{"formula": "B18N16O7Ti2", "sg": "P-3", "xc": "r2SCAN", "net moment per formula unit [μB]": 0.00}
{"formula": "Co2GaPd8", "sg": "C2/m", "xc": "vdW-DF", "remark": "another spin order may be lower", "net moment per formula unit [μB]": 5.42}
{"formula": "InTaOF4", "sg": "P-1", "xc": "r2SCAN+rVV10", "net moment per formula unit [μB]": 0.00}
{"formula": "In2Se4Zn", "sg": "Pmm2", "xc": "r2SCAN", "net moment per formula unit [μB]": 0.00}
{"formula": "CrIrV6", "sg": "I4/mmm", "xc": "r2SCAN", "net moment per formula unit [μB]": 0.00}
{"formula": "GaGe3Ru4", "sg": "Im-3m", "xc": "r2SCAN", "net moment per formula unit [μB]": 0.00}
{"formula": "MnNi3Si4Sm4", "sg": "Pm", "xc": "LDA", "remark": "4f moments left out", "net moment per formula unit [μB]": 0.00}
{"formula": "CuTe4V2", "sg": "C2/m", "xc": "r2SCAN+rVV10", "net moment per formula unit [μB]": 3.82}
{"formula": "Ba2O8P2Sr", "sg": "R3m", "xc": "r2SCAN+rVV10", "net moment per formula unit [μB]": 0.00}
{"formula": "NbO4Sc", "sg": "I41/a", "xc": "r2SCAN", "net moment per formula unit [μB]": 0.00}
{"formula": "CdDyRbSe3", "sg": "Cmcm", "xc": "r2SCAN+rVV10", "remark": "4f moments left out", "net moment per formula unit [μB]": 0.00}
{"formula": "Rh2Sm", "sg": "P6/mmm", "xc": "PBE", "remark": "4f moments left out", "net moment per formula unit [μB]": 0.00}